a-(SiO2)0.48(PbO)0.52 by r2SCAN+rVV10 (remark: a learned potential made the glass; this method failed its lab check; its conductivities tend to be low) => Allen-Feldman thermal conductivity (100 K) 0.236 W/(m K), Allen-Feldman thermal conductivity (150 K) 0.300 W/(m K), Allen-Feldman thermal conductivity (200 K) 0.344 W/(m K), Allen-Feldman thermal conductivity (250 K) 0.376 W/(m K), Allen-Feldman thermal conductivity (400 K) 0.431 W/(m K), Allen-Feldman thermal conductivity (500 K) 0.451 W/(m K)